Computed values

Within r²SCAN+U, VO(OH) (space group Pc) is found to have a site magnetic moment (max.) of 1.50 μB, a saturation magnetic polarisation J_s of 0.00 T and an E(lowest non-FM order) − E(FM) of -13 meV per magnetic atom.

Li3CuV4O12 (space group #5) was studied in r²SCAN, where its convex hull distance ΔE_hull equals 5 meV/atom, its energy of cohesion equals 5.45 eV atom⁻¹ and its ρ equals 3.09 g cm⁻³.

Hf9Cr4Fe (space group #194) was studied in r²SCAN, where its modulus of rigidity equals 53 GPa and its elastic modulus equals 135 GPa.

the CsMgTlCl6(11-20) surface (space group #149) (6.6 Å thick film) was studied in HLE16, where its calculated band gap equals 1.90 eV.

The (101) surface of YbPd2Si2 (space group I4/mmm) (ending in half a plane of Yb over Pd) was studied in r²SCAN, where its mean of the two principal surface stresses (tension positive) equals 0.6 N/m.

SrCuGa (space group #198) was studied in r²SCAN, where its R(450 nm) equals 57 %, its R(550 nm) equals 60 %, its R(633 nm) equals 59 % and its R(650 nm) equals 60 %.

Within r²SCAN+rVV10, ZnBeTe2 (space group P3m1) is found to have an n-type DOS effective mass of 1.5 m_e, an effective density of states at the conduction band edge at room temperature of 4.8e+19 cm⁻³, an energy separation between the two lowest conduction bands of 0.54 eV, a hole effective mass m_h* of 0.66 m_e, a valence-band density-of-states effective mass of 1.1 m_e and an effective density of states in the valence band at room temperature of 2.9e+19 cm⁻³.

Experimentally, PbTe (B1, Fm-3m) has a formation enthalpy of -73.2 kJ/mol (298 K). Within r²SCAN+rVV10, zinc-blende PbTe (space group F-43m) is found to have a formation enthalpy of -0.17 eV atom⁻¹.

Rb2U2S5 (space group Cmce) was studied in HSE, where its calculated E_g^dir equals 2.02 eV.

Rb4PdPtSe4 (space group #12) was studied in r²SCAN, where its ρ equals 5.389 g cm⁻³, its average nearest-neighbor distance ⟨d_NN⟩ equals 2.897 Å, its length of lattice vector a equals 10.85 Å, its b-axis length equals 7.656 Å, its length of lattice vector c equals 7.599 Å and its β angle of the conventional unit cell equals 110.5 °.

Cd3ZnTe4 (space group #215) was studied in r²SCAN+rVV10, where its bulk modulus K equals 45 GPa.

Within r²SCAN, the Ni2MnAl(111) surface (space group #225) (outermost layer Mn, subsurface Ni and, on the other side, outermost layer Ni, subsurface Al) is found to have an average surface energy of 2.17 J/m2 and an average tensile surface stress (τ_11 + τ_22)/2 of 2.1 N/m.

Pd4Au3Al2 (space group #12) was studied in r²SCAN, where its electronic density of states at the Fermi level N(E_F) equals 0.31 per eV per atom.

VIrSi (space group Pnma) was studied in r²SCAN, where its density of states at the Fermi level with spin-orbit coupling equals 0.07 per eV per atom and its cohesive energy E_c including the spin-orbit interaction equals 6.01 eV atom⁻¹.

Within r²SCAN, Mn2Ir (space group #65) is found to have a bulk modulus K of 166 GPa.

Within HSE, LaGdCuTiO6 (space group #4) is found to have a low-frequency dielectric constant of 32.4.

Within r²SCAN, Rb2SeCl4Br2 (space group #139) (constrained to the Rb2SCl4Br2 lattice) is found to have a CBM effective mass of 0.46 m_e.

Ta3Nb4 (space group I4/mmm) (+1.5% biaxial strain in the (110) plane, other dimensions held) was studied in HSEsol, where its density of states within about 0.2 eV of the Fermi energy equals 1.153 states/eV per atom, its strain-induced change in total energy equals 9.919 meV/atom and its mean in-plane normal stress in the tension-positive convention equals 5.908 GPa.

MgCdSi2As4 (space group #82) was studied in r²SCAN (remark: without LO-TO splitting), where its highest optical phonon frequency at Γ equals 390 cm⁻¹.

Within r²SCAN, B7P5W19Zr69 metallic glass (remark: a learned potential made the glass) is found to have a KG electrical resistivity at room temperature of 166 uOhm cm.

Sr(AsF6)2 (space group #122) was studied in r²SCAN, where its B/G ratio equals 3.87, its longitudinal speed of sound equals 1.76 km/s, its transverse elastic wave velocity v_t equals 0.77 km/s, its average sound velocity equals 0.87 km/s, its Debye temperature equals 100 K and its amorphous limit of the lattice thermal conductivity equals 0.27 W m⁻¹ K⁻¹.

Y3Pd2Ga3Ge (space group #189) was studied in r²SCAN, where its bulk modulus K equals 93 GPa.

Within LDA+U, H4FeO2Br2 (space group C2/m) (remark: without LO-TO splitting) is found to have a highest optical phonon frequency at Γ of 3220 cm⁻¹.

BaSnSi2O6 (space group #63) (at a temperature of 600 K) was studied in r²SCAN, where its 50% quantile of the κ_L-weighted phonon frequency distribution for a 100 nm grain size equals 71 cm⁻¹ and its 90% quantile of the κ_L-weighted phonon frequency distribution for a 100 nm grain size equals 661 cm⁻¹.

Within r²SCAN+rVV10, Sb2Se3 (space group #14) is found to have a vibrational free energy at 50 K of 21 meV/atom, a vibrational free energy at 100 K of 14 meV/atom, a vibrational free energy at 200 K of -14 meV/atom, a vibrational free energy at 298 K of -54 meV/atom, a vibrational free energy at 600 K of -219 meV/atom and a vibrational free energy at 1000 K of -498 meV/atom.

Within r²SCAN, Na2NpPuN4 (space group P2/m) is found to have an elastic modulus c44 of 43.2 GPa, an elastic modulus c55 of 42.5 GPa, an elastic modulus c66 of 43.4 GPa, an elastic modulus c15 of 3.4 GPa, an elastic modulus c25 of -38.8 GPa and an elastic modulus c35 of -49.4 GPa.

The C(N) defect in ZnGa2GeN4 (space group #121) (at the chemical potentials of the host's decomposition phases) was studied in r²SCAN with HSE06 band edges, where its defect formation energy of the +1 charge state for E_F at the valence band edge equals 2.53 eV, its defect formation energy of the 0 charge state for E_F at the valence band edge equals 2.73 eV and its defect formation energy of the -1 charge state for E_F at the valence band edge equals 4.06 eV.

Within r²SCAN, the (011) surface of LiIn2Ga4 (space group Fmmm) is found to have a surface energy per unit area of 0.56 J/m2.

Sc2Ga8Al (space group #123) was studied in r²SCAN, where its maximum ρλ over the transport axes equals 15.4 ×10⁻¹⁶ Ω m².

R-3c Ni3C(10-14) on Fm-3m Rb2PtCl6(100) was studied in r²SCAN+rVV10, where its shortest distance across the interface equals 2.26 Å and its interface dipole equals 0.61 eV.

Within LDA, BaPb2Te3 (space group #164) (+1% biaxial strain parallel to (0001)) is found to have an energy at which optical absorption first reaches 10 per micrometre of 1.734 eV, a 589 nm reflectivity of 53.57 %, a real refractive index (589 nm) of 5.785, an extinction coefficient κ (λ = 589 nm) of 1.950, a real refractive index (193 nm) of 1.394 and an extinction coefficient κ (λ = 193 nm) of 1.217.

CaAg2SnS4 (space group #121) was studied in r²SCAN+rVV10, where its axial strain ε_a (%) at a volume strain of 1% equals -0.16 and its percent change in lattice parameter c per 1% change in volume equals 1.32.